Simulation summary

Li4PN3 (space group #9) | DFT (r2SCAN) | electron effective mass m*: 0.59 m_0